DFT results

compound	space group	method	remark	energy of formation [eV/atom]
LiVO$_{2}$(TeO$_{3}$)	P2$_{1}$2$_{1}$2$_{1}$	r²SCAN	-	-1.99
Sr$_{2}$Rh$_{3}$AuBi$_{4}$	P$\bar{4}$m2	r2SCAN+rVV10	-	-0.44
Cd$_{2}$Pb$_{2}$PAs$_{3}$	C2	r²SCAN	-	-0.05
MnFe$_{2}$GaO$_{6}$	P$\bar{1}$	r2SCAN+U	-	-1.86
Nb$_{5}$Pd$_{2}$	I4/mmm	r²SCAN	-	-0.19
KMo$_{2}$O$_{5}$	P2/m	r²SCAN	-	-2.14
Ga$_{3}$Al$_{2}$P$_{4}$As	R3m	r²SCAN	-	-0.59
YAg$_{3}$In$_{2}$	C2/m	r²SCAN	-	-0.28
RhPdNiAl	F$\bar{4}$3m	GGA-PBEsol	-	-0.50
Cu$_{2}$HgSnSe$_{2}$Te$_{2}$	Fmm2	LAK	doubtful: it includes the strain energy of another functional's geometry	-0.21
Cu$_{6}$Mn$_{9}$O$_{20}$	Cm	r2SCAN+U	-	-1.56
Ge$_{2}$Te$_{3}$	P$\bar{3}$1m	vdW-DF3-opt2	-	-0.03